First-principles data

r²SCAN gives TaNbCTe (Imm2) a volume of the unit cell of 131.3 Å³ and a number of atoms in the cell of 8. r²SCAN gives orthorhombic HfZr5Ni3 (Fmmm) a volume of the unit cell (72 atoms) of 1309 Å³.